With HSE06 defect energies in mass-action equilibrium, we obtain for Cu2O grown at 950 °C and anion share 1 with Na and Ag doping concentrations of 10^18.5 and 10^20.5 cm⁻³ a compensating charge density (log10 of the value in cm⁻³) of 14.65. With HSE (33% exact exchange) defect energies in mass action, we obtain for GaP, doped with 10^17 cm⁻³ Be, grown at 720 °C with anion share 0.3 and 10^−1 bar of hydrogen, annealed at 550 °C (remark: an upper limit) a compensating charge density (log10 of the value in cm⁻³) of 12. Calculations on 4H-SiC, doped with 10^17 cm⁻³ Al, grown at 1400 °C with anion share 1 and 10^−1 bar of hydrogen, annealed at 1200 °C with VASP (PBEsol with hybrid band edges) (remark: hydrogen from H2 or its compound with the anion, whichever gives it the lower chemical potential; an upper limit) yield a compensating charge density (log10 of the value in cm⁻³) of 12. With our DFT code (r²SCAN), we obtain for MoS2 with 30% WS2, doped with 10^20.7 cm⁻³ Nb, grown at 1100 °C with anion share 0.75 and 10^−4 bar of hydrogen, annealed at 675 °C (remark: hydrogen from H2 or its compound with the anion, whichever gives it the lower chemical potential; an upper limit) a compensating charge density (log10 of the value in cm⁻³) of 12. With our DFT code (r²SCAN), we obtain for germanium (dopant: gallium, concentration: 10^19.75 atoms/cm³, growth temperature: 900 °C) (remark: an upper limit) a compensating charge density (log10 of the value in cm⁻³) of 12. With VASP (PBEsol with hybrid band edges), we obtain for CuAlO2, doped with 10^19.4 cm⁻³ K, grown at 1100 °C with anion share 1 and copper share 0.5 and 10^−1.5 bar of hydrogen, annealed at 975 °C (remark: hydrogen from H2 or its compound with the anion, whichever gives it the lower chemical potential) a compensating charge density (log10 of the value in cm⁻³) of 18.33. Calculations on WS2 with P impurities at 10^17 cm⁻³, grown at 900 °C under conditions corresponding to 0 on a scale from anion-poor (0) to anion-rich (1) with our DFT code (r²SCAN) (remark: an upper limit) yield a compensating charge density (log10 of the value in cm⁻³) of 12. Calculations on SnO doped to 10^18.75 cm⁻³ with thallium and grown at 300 °C in 10^0 bar of hydrogen with the anion chemical potential a fraction 1 of the way from the anion-poor to the anion-rich limit with VASP (PBEsol) (remark: hydrogen from H2 or its compound with the anion, whichever gives it the lower chemical potential; an upper limit) yield a compensating charge density (log10 of the value in cm⁻³) of 12. Calculations on WS2–30% WSe2 solid solution with 10^19 cm⁻³ Ta doping, grown at 900 °C (anion share 0) with VASP (PBEsol with hybrid band edges) (remark: an upper limit) yield a compensating charge density (log10 of the value in cm⁻³) of 12. With our DFT code (r²SCAN), we obtain for sodium-doped CuGaO2 containing 35 mol% CuScO2, with a dopant concentration of 10^17.7 cm⁻³, after growth in 10^0 bar of hydrogen at 650 °C, copper share 0.6 and anion share 0.5 followed by annealing at 500 °C (remark: hydrogen from H2 or its compound with the anion, whichever gives it the lower chemical potential) a compensating charge density (log10 of the value in cm⁻³) of 12.9. Calculations on zinc-doped GaAs with a dopant concentration of 10^17 cm⁻³, annealed at 475 °C after growth at 475 °C, an anion share of 0.33 and a hydrogen partial pressure of 10^−1 bar with VASP (PBEsol with hybrid band edges) (remark: an upper limit) yield a compensating charge density (log10 of the value in cm⁻³) of 12. Calculations on silicon (dopant: gallium, concentration: 10^19 atoms/cm³, growth temperature: 1100 °C) with our DFT code (r²SCAN) (remark: an upper limit) yield a compensating charge density (log10 of the value in cm⁻³) of 12. Calculations on GaSb with Be impurities at 10^19 cm⁻³, grown at 500 °C under conditions corresponding to 0.2 on a scale from anion-poor (0) to anion-rich (1) with our DFT code (r²SCAN) (remark: an upper limit) yield a compensating charge density (log10 of the value in cm⁻³) of 12. Calculations on phosphorus-doped ZnTe containing 5 mol% MgTe, with a dopant concentration of 10^18 cm⁻³, after growth in 10^−1 bar of hydrogen at 500 °C and anion share 0.25 followed by annealing at 450 °C with VASP (PBEsol) (remark: an upper limit) yield a compensating charge density (log10 of the value in cm⁻³) of 12. Calculations on MoTe2, doped with 10^20.52 cm⁻³ Nb, grown at 800 °C with anion share 0.6 with our DFT code (r²SCAN) (remark: an upper limit) yield a compensating charge density (log10 of the value in cm⁻³) of 12. With our DFT code (r²SCAN), we obtain for Ge co-doped with Ga (10^20.05 cm⁻³) and Sn (10^20 cm⁻³) and grown at 610 °C (remark: an upper limit) a compensating charge density (log10 of the value in cm⁻³) of 12. With our DFT code (r²SCAN), we obtain for CuGaO2, doped with 10^20.5 cm⁻³ Mg and 10^20.5 cm⁻³ In, grown at 1100 °C with anion share 0.55 and copper share 1 a compensating charge density (log10 of the value in cm⁻³) of 15.57. Calculations on indium-doped Ge–25% Si alloy grown at 425 °C with a dopant concentration of 10^19.45 cm⁻³ with our DFT code (r²SCAN) (remark: an upper limit) yield a compensating charge density (log10 of the value in cm⁻³) of 12.